When rhombohedral SnZnSbAs in R3m is calculated with r2SCAN + SOC (remark: The undoped crystal's own electrons and holes change the coefficient by 10 μV/K or more up to 10¹⁹ per cm³ at 300 K, up to 10²⁰ at 600 K and up to 10²⁰ at 900 K, and the second set's often at heavier doping and lower temperature too. Those values, of which some even have their sign reversed, hang on the overlap, and on giving electrons and holes the same relaxation time. r2SCAN can close a real gap. HSE06 gives these bands a gap of 0.24 eV), the Seebeck coefficient along a at zero doping and T = 300 K is 1 μV/K, the Seebeck coefficient along a at zero doping and T = 600 K is -15 μV/K, the Seebeck coefficient along a at zero doping and T = 900 K is -15 μV/K, the c-axis Seebeck coefficient αc (undoped, T = 300 K) is -197 μV/K, the c-axis Seebeck coefficient αc (undoped, T = 600 K) is -180 μV/K and the c-axis Seebeck coefficient αc (undoped, T = 900 K) is -167 μV/K.

When silver selenate (011) on lanthanum oxyfluoride (100) is calculated with r2SCAN+rVV10, the work of separation is 1.20 J/m^2, the minimum interfacial distance is 2.11 Å and the interface dipole is 2.31 eV.

We ran DFT-r2SCAN on orthorhombic Ag2Mg10Ca in Fmmm and found that its unscreened plasma frequency is 5.30 eV, its Fermi-surface rms average of vF is 7.00 ×10⁵ m/s, its resistivity–mean free path product (ρλ) is 13.4 ×10⁻¹⁶ Ω m², its lowest plasma frequency ωp is 5.21 eV, its maximum Drude plasma frequency is 5.47 eV and its resistivity scaling figure of merit ρλ for the best axis is 13.2 ×10⁻¹⁶ Ω m².

When YCo9Si2 in I41/amd is calculated with DFT-r2SCAN, the 4d orbital population per Y atom (occupied states) is 2.2, the centre of gravity of the occupied Y 4d states with respect to the Fermi energy is -2.74 eV, the 3d orbital population per Co atom (occupied states) is 7.8, the centre of gravity of the occupied Co 3d states with respect to the Fermi energy is -2.57 eV, the 3p orbital population per Si atom (occupied states) is 3.2 and the centre of gravity of the occupied Si 3p states with respect to the Fermi energy is -4.78 eV.

We ran r2SCAN with hybrid band edges on the gallium nitride–amorphous Al0.5Ta0.5O1.45N0.36 interface (remark: a learned potential made the glass; this method failed a lab check: barrier for electrons) and found that its conduction band offset (Al0.5Ta0.5O1.45N0.36 relative to GaN) is 1.234 eV.

When tetragonal Sn3Mg5K2 in I4/mmm is calculated with DFT-r2SCAN, the 3p orbital population per K atom (occupied states) is 6.0, the centre of gravity of the occupied K 3p states with respect to the Fermi energy is -15.37 eV, the 5s orbital population per Sn atom (occupied states) is 1.7, the centre of gravity of the occupied Sn 5s states with respect to the Fermi energy is -7.23 eV, the 5p orbital population per Sn atom (occupied states) is 4.3 and the centre of gravity of the occupied Sn 5p states with respect to the Fermi energy is -1.96 eV.

We ran r2SCAN+rVV10 on Ge2SbS3 in P21/m and found that its antimony electric field gradient (Vzz) is -39.4 ×10²¹ V/m², its EFG asymmetry (Sb) is 0.27, its absolute value of eQV_zz/h at the antimony nucleus is 517 MHz and its highest ν_NQR(Sb) is 153 MHz.

We ran DFT-r2SCAN on triclinic Mo7S8 in P-1 and found that its G is 34 GPa and its E is 90 GPa.

We ran MACE-MPA-0 (machine-learned potential) on monoclinic Be2Ge2BiSb3 in C2 (remark: without LO-TO splitting) and found that its top zone-centre optical mode is 450 cm^-1.

When Ba2Zn2I in R-3m is calculated with r2SCAN+rVV10, the interband part of Im ε(ω) at a photon energy of 0.5 eV is 25, the interband part of Im ε(ω) at a photon energy of 0.75 eV is 26, the interband part of Im ε(ω) at a photon energy of 1 eV is 21, the interband part of Im ε(ω) at a photon energy of 1.25 eV is 12, the interband part of Im ε(ω) at a photon energy of 1.5 eV is 9.4 and the interband part of Im ε(ω) at a photon energy of 2 eV is 6.8.

We ran r2SCAN + SOC on orthorhombic AlMnTi in Amm2 and found that its magnetization due to electron spin is 0.16 T.

We ran DFT-HSE06 on monoclinic N2S3Cl2 in P2_1 and found that its calculated minimum vertical gap between the valence and conduction bands is 2.62 eV and its calculated SOC-corrected band gap is 2.31 eV.

When Sr2V2O7 in P-1 is calculated with DFT-r2SCAN, the K/G is 2.06, the longitudinal speed of sound is 5.53 km/s, the transverse sound velocity is 3.00 km/s, the average sound velocity is 3.35 km/s, the Debye temperature (ΘD) is 410 K and the minimum lattice thermal conductivity is 1.1 W m⁻¹ K⁻¹.

When cubic Fe4MgCu3O12 in Im-3 is calculated with r2SCAN+U (remark: metallic, and in good metals electrons carry most of the heat), the K/G is 2.35, the longitudinal speed of sound is 7.68 km/s, the transverse sound velocity is 4.00 km/s, the average sound velocity is 4.48 km/s, the Debye temperature (ΘD) is 624 K and the minimum lattice thermal conductivity is 1.9 W m⁻¹ K⁻¹.

We ran r2SCAN+rVV10 on C8H6EuNO8 in P-1 and found that its energy above hull (E_hull) is 221 meV per atom, its atomization energy per atom is 5.30 eV per atom and its density ρ is 2.58 g cm⁻³.

We ran HISS on tetragonal AlEuSr2 in P4mm and found that its lowest ω_opt(Γ) (< 0 if imaginary) is 52.31 cm^-1.

We ran DFT-r2SCAN on tetragonal Os4UB4 in I4_1/acd and found that its 6d orbital population per U atom (occupied states) is 2.8, its centre of gravity of the occupied U 6d states with respect to the Fermi energy is -4.19 eV, its 5f orbital population per U atom (occupied states) is 2.9, its centre of gravity of the occupied U 5f states with respect to the Fermi energy is -1.28 eV, its 5d orbital population per Os atom (occupied states) is 6.8 and its centre of gravity of the occupied Os 5d states with respect to the Fermi energy is -3.84 eV.

We ran r2SCAN shifted to the HSE06 gap on rhombohedral MnZnSeS in R3m and found that its direct-transition absorption onset at α = 1 × 10⁴ cm⁻¹ is 3.07 eV, its calculated E_onset − Eg is 0.11 eV, its direct-transition absorption onset at α = 10 × 10⁴ cm⁻¹ is 3.62 eV, its direct optical absorption coefficient α at λ = 589 nm is 0.00 per μm and its limiting efficiency of a 0.5-micrometre-thick solar cell based on the direct absorption spectrum is 4.0 %.

We ran DFT-r2SCAN on CuZnSnO4 in Imma and found that its r.m.s. amplitude of vibration of copper parallel to the a axis at 298 K is 0.072 Å, its rms displacement of Cu along the b axis at 298 K is 0.069 Å, its rms vibrational amplitude of copper in the c direction at 298 K is 0.083 Å, its r.m.s. amplitude of vibration of zinc parallel to the a axis at 298 K is 0.076 Å, its rms displacement of Zn along the b axis at 298 K is 0.079 Å and its rms vibrational amplitude of zinc in the c direction at 298 K is 0.078 Å.

When hexagonal Ga2CuAgO4 in P-6m2 (at 3 GPa) is calculated with DFT-HSE06, the lowest ω_opt(Γ) (< 0 if imaginary) is 40.28 cm^-1.

When rhombohedral Zn2Ag7Sr3 in R-3m is calculated with DFT-r2SCAN, the interband part of Im ε(ω) at a photon energy of 0.5 eV is 138, the interband part of Im ε(ω) at a photon energy of 0.75 eV is 74, the interband part of Im ε(ω) at a photon energy of 1 eV is 41, the interband part of Im ε(ω) at a photon energy of 1.25 eV is 24, the interband part of Im ε(ω) at a photon energy of 1.5 eV is 15 and the interband part of Im ε(ω) at a photon energy of 2 eV is 8.4.

When triclinic Bi3BaSb in P-1 is calculated with r2SCAN+rVV10, the atomic volume is 35 Å³/atom.

When the CaZnF4(101)/BaMg2Bi2(10-11) interface is calculated with r2SCAN+rVV10 with HSE06 band edges, the valence band offset (CaZnF4 relative to BaMg2Bi2) is -6.45 eV and the conduction band offset (CaZnF4 relative to BaMg2Bi2) is 0.807 eV.

When trigonal Al2CrTa3C2 in P3m1 is calculated with DFT-r2SCAN, the avg. Im ε_inter for λ from 800 to 2500 nm is 31.